| Compound | Symmetry | Theory | Result |
|---|---|---|---|
| GaInCu2S4 | I-4, tetragonal | MACE-MPA-0 (machine-learned potential) | conventional cell volume 328.5 Å³; number of atoms in the cell 16 |
| CuNb2 | Fmmm, orthorhombic | SevenNet-0 (machine-learned potential) | conventional cell volume (12 atoms) 196.0 Å³ |
| YScAlN3 | Imm2 | r2SCAN meta-GGA | conventional cell volume 139.5 Å³; number of atoms in the cell 12; volume per atom 11.62 Å³ |
| NbPd3Au5 | Imm2 | DFT (PBEsol) | cell volume V 290.2 Å³; number of atoms in the cell 18; volume per atom 16.12 Å³ |
| La4Gd2O9 | C2/m | r2SCAN meta-GGA | cell volume 484.8 Å³; number of atoms in the cell 30; volume per atom 16.16 Å³ |
| fcc actinium | - | r2SCAN meta-GGA | volume of the conventional unit cell 185.0 Å³; number of atoms in the cell 4 |
| CoRh2Se6 | C2/m, monoclinic | r2SCAN meta-GGA | conventional cell volume (Z = 2) 332.7 Å³; volume per atom 18.49 Å³ |
| Nb2TiRe | P2/m | PET-OMAD-S (machine-learned potential) | unit-cell volume 64.80 Å³; number of formula units Z 1 |
| GaIr2Mg | P4/mmm, tetragonal | r2SCAN meta-GGA | volume of the conventional unit cell (Z = 1) 56.20 Å³; volume per atom 14.05 Å³ |
| TaCaBa2O6 | C2/m, monoclinic | HSE06 hybrid DFT | volume of the unit cell (20 atoms) 307.1 Å³ |
| Ti4Si3Ge | Cm, monoclinic | DFT (PBEsol) | volume of the unit cell 236.5 Å³; number of formula units Z 2; volume per atom 14.78 Å³ |
| WNbGaO6 | Cc, monoclinic | r2SCAN+U | volume of the conventional unit cell (36 atoms) 572.4 Å³ |